| Compound | Symmetry | Theory | Result |
|---|---|---|---|
| Heusler TiCo2Al | - | EAM (force field) | volume of the conventional unit cell 221.0 Å³; number of formula units Z 4 |
| KMnBr3 | Pnma, #62 | r2SCAN+U+rVV10 | cell volume (20 atoms) 560.8 Å³; volume per atom 28.04 Å³ |